First-principles data

Compound	Symmetry	System	Method	Cell volume per atom [Å³ per atom]
Cd$_2$RaSb$_2$	P$\bar{3}$m1	at 6 GPa	HSE06	30.2